When LuNi5 in P6/mmm is calculated with r²SCAN, the net magnetic moment is 1.91 μB per formula unit.
When BaCaBiSbO6 in P222 is calculated with r²SCAN, the total spin moment is 0.00 μB/formula unit.